DFT results

derived from a search for surface states (r²SCAN+rVV10) predicts that CdAl$_2$Te$_4$ (Pmn2$_1$, no. 31) has a share of the crystal's semilocal gap that the face keeps of 99 %.

derived from a search for surface states (r²SCAN) gives Ruddlesden-Popper SrLa$_2$Al$_2$O$_7$ a share of the crystal's semilocal gap that the face keeps of 100 %.

derived from a search for surface states (r²SCAN) gives Cu2CdSiS4 (Pmn21) a share of the crystal's semilocal gap that the face keeps of 100 %.

derived from a search for surface states (r²SCAN) gives BeGaAl2GeN5 (Cmc21) a share of the crystal's semilocal gap that the face keeps of 100 %.